Crystal	Symmetry	Theory	Volume of the unit cell [Å³]	Number of formula units Z
Al$_{3}$AsS$_{3}$	Cm	DFT-r2SCAN	313.5	2